Calculated properties

| Crystal | Space group | Method | G [GPa] | E-modulus [GPa] | Poisson's ratio | Crystal density [g/cc] | B [GPa] | A_U |
|---|---|---|---|---|---|---|---|---|
| TiCuPSe5 | #2 | r2SCAN+rVV10 | 12.6 | 32.1 | 0.27 | 4.67 | 20.9 | 3.8 |